DFT results

Crystal  Functional  Remark  Result
Al0.75Ga0.25P0.4375Sb0.5625/AlAs0.3125Sb0.6875 on InP(001)  HSE06 with spin–orbit coupling  -  valence band offset Ev(Al₀.₇₅Ga₀.₂₅P₀.₄₃₇₅Sb₀.₅₆₂₅) − Ev(AlAs₀.₃₁₂₅Sb₀.₆₈₇₅) -0.166 eV; calculated Eg(Al₀.₇₅Ga₀.₂₅P₀.₄₃₇₅Sb₀.₅₆₂₅) 1.344 eV; calculated Eg(AlAs₀.₃₁₂₅Sb₀.₆₈₇₅) 1.324 eV
In₀.₁₂₅Al₀.₅₆₂₅Ga₀.₃₁₂₅N/GaN, strained to ZnO (101̄0)  HSE06 with spin–orbit coupling  this method failed a lab check: barrier for holes  valence band offset Ev(In₀.₁₂₅Al₀.₅₆₂₅Ga₀.₃₁₂₅N) − Ev(GaN) -0.309 eV
Ge/Mg₀.₀₆₂₅Zn₀.₉₃₇₅Se, strained to Ge (110)  HSE06 with spin–orbit coupling  -  valence band offset Ev(Ge) − Ev(Zn₀.₉₃₇₅Mg₀.₀₆₂₅Se) 1.623 eV; calculated Eg(Ge) 0.716 eV; calculated Eg(Zn₀.₉₃₇₅Mg₀.₀₆₂₅Se) 2.373 eV
Ba0.5Pb0.5Hf0.25Ti0.75O3/PbTiO3 on PbTiO3(001)  a dielectric-dependent hybrid with spin–orbit coupling  -  valence band offset Ev(Ba₀.₅Pb₀.₅Hf₀.₂₅Ti₀.₇₅O₃) − Ev(PbTiO₃) -0.200 eV; calculated Eg(Ba₀.₅Pb₀.₅Hf₀.₂₅Ti₀.₇₅O₃) 2.649 eV; calculated Eg(PbTiO₃) 2.467 eV
β-Ga2O3/β-AlGaO3 on β-Al0.75Ga1.25O3(001)  a dielectric-dependent hybrid with spin–orbit coupling  this method failed a lab check: barrier for holes  valence band offset Ev(β-Ga₂O₃) − Ev(β-AlGaO₃) 0.099 eV
β-Ga₁.₇₅Al₀.₂₅O₃/β-AlGaO₃, strained to β-Ga₂O₃ (010)  a dielectric-dependent hybrid with spin–orbit coupling  this method failed a lab check: barrier for holes  valence band offset Ev(β-Ga1.75Al0.25O3) − Ev(β-AlGaO3) 0.052 eV
AlAs₀.₀₆₂₅P₀.₄₃₇₅Sb₀.₅/InP, strained to InP (001)  HSE06 with spin–orbit coupling  -  valence band offset Ev(AlAs₀.₀₆₂₅P₀.₄₃₇₅Sb₀.₅) − Ev(InP) 0.351 eV; calculated Eg(AlAs₀.₀₆₂₅P₀.₄₃₇₅Sb₀.₅) 1.402 eV; calculated Eg(InP) 1.384 eV
AgNb0.75Sb0.25O3/CaHfO3 on SrTiO3(001)  a dielectric-dependent hybrid with spin–orbit coupling  -  valence band offset Ev(AgNb₀.₇₅Sb₀.₂₅O₃) − Ev(CaHfO₃) 0.899 eV; calculated Eg(AgNb₀.₇₅Sb₀.₂₅O₃) 2.557 eV; calculated Eg(CaHfO₃) 6.712 eV
KNbO₃/CaTi₀.₂₅Zr₀.₇₅O₃, strained to YScO₃ (001)  a dielectric-dependent hybrid with spin–orbit coupling  -  valence band offset Ev(KNbO₃) − Ev(CaZr₀.₇₅Ti₀.₂₅O₃) 0.370 eV; calculated Eg(KNbO₃) 2.945 eV; calculated Eg(CaZr₀.₇₅Ti₀.₂₅O₃) 5.018 eV
Ga₀.₀₆₂₅Al₀.₉₃₇₅N/Ga₀.₂₅Al₀.₇₅N, strained to GaN (0001)  HSE06 with spin–orbit coupling  this method failed a lab check: barrier for holes  valence band offset Ev(Al₀.₉₃₇₅Ga₀.₀₆₂₅N) − Ev(Al₀.₇₅Ga₀.₂₅N) -0.0633 eV
In₀.₆₈₇₅Al₀.₁₂₅Ga₀.₁₈₇₅As₀.₆₈₇₅Sb₀.₃₁₂₅/InAs₀.₅₆₂₅P₀.₁₂₅Sb₀.₃₁₂₅, strained to GaSb (001)  HSE06 with spin–orbit coupling  -  valence band offset Ev(In₀.₆₈₇₅Al₀.₁₂₅Ga₀.₁₈₇₅As₀.₆₈₇₅Sb₀.₃₁₂₅) − Ev(InAs₀.₅₆₂₅P₀.₁₂₅Sb₀.₃₁₂₅) -0.079 eV; calculated Eg(In₀.₆₈₇₅Al₀.₁₂₅Ga₀.₁₈₇₅As₀.₆₈₇₅Sb₀.₃₁₂₅) 0.356 eV
Ga₀.₁₈₇₅Al₀.₈₁₂₅N/AlN, strained to AlN (0001)  HSE06 with spin–orbit coupling  this method failed a lab check: barrier for holes  valence band offset Ev(Al₀.₈₁₂₅Ga₀.₁₈₇₅N) − Ev(AlN) 0.089 eV
β-In0.25Al0.75GaO3/β-Ga1.75Al0.25O3, strained to β-In0.25Al0.75GaO3 (010)  a dielectric-dependent hybrid with spin–orbit coupling  this method failed a lab check: barrier for holes  valence band offset Ev(β-In0.25Al0.75GaO3) − Ev(β-Ga1.75Al0.25O3) -0.036 eV
Sr0.5Pb0.5TiO3/K0.5Na0.5Nb0.5Sb0.5O3 on Sr0.5Pb0.5TiO3(001)  a dielectric-dependent hybrid with spin–orbit coupling  -  valence band offset Ev(Sr₀.₅Pb₀.₅TiO₃) − Ev(K₀.₅Na₀.₅Nb₀.₅Sb₀.₅O₃) 1.538 eV; calculated Eg(Sr₀.₅Pb₀.₅TiO₃) 2.560 eV; calculated Eg(K₀.₅Na₀.₅Nb₀.₅Sb₀.₅O₃) 4.924 eV
Al0.1875Ga0.8125N/In0.125Al0.875N on Al0.1875Ga0.8125N(10−10)  HSE06 with spin–orbit coupling  this method failed a lab check: barrier for holes  valence band offset Ev(Al₀.₁₈₇₅Ga₀.₈₁₂₅N) − Ev(In₀.₁₂₅Al₀.₈₇₅N) 0.314 eV
LaScO3/K0.5Na0.5NbO3 on NdScO3(001)  a dielectric-dependent hybrid with spin–orbit coupling  -  valence band offset Ev(LaScO₃) − Ev(K₀.₅Na₀.₅NbO₃) -0.191 eV; calculated Eg(LaScO₃) 6.184 eV; calculated Eg(K₀.₅Na₀.₅NbO₃) 2.911 eV
β-Ga₂O₃/β-Ga₀.₇₅Al₁.₂₅O₃, strained to β-Al₀.₂₅Ga₁.₇₅O₃ (2̄01)  a dielectric-dependent hybrid with spin–orbit coupling  this method failed a lab check: barrier for holes  valence band offset Ev(β-Ga2O3) − Ev(β-Ga0.75Al1.25O3) 0.270 eV
PbGe₀.₅Hf₀.₅O₃/KNbO₃, strained to KNbO₃ (001)  a dielectric-dependent hybrid with spin–orbit coupling  -  valence band offset Ev(PbHf₀.₅Ge₀.₅O₃) − Ev(KNbO₃) 0.667 eV; calculated Eg(PbHf₀.₅Ge₀.₅O₃) 3.339 eV; calculated Eg(KNbO₃) 2.889 eV
La₀.₅Bi₀.₅Sc₀.₅Y₀.₅O₃/BiScO₃, strained to La₀.₅Bi₀.₅Sc₀.₅Y₀.₅O₃ (001)  a dielectric-dependent hybrid with spin–orbit coupling  -  valence band offset Ev(La₀.₅Bi₀.₅Sc₀.₅Y₀.₅O₃) − Ev(BiScO₃) -0.049 eV; calculated Eg(La₀.₅Bi₀.₅Sc₀.₅Y₀.₅O₃) 3.991 eV; calculated Eg(BiScO₃) 3.421 eV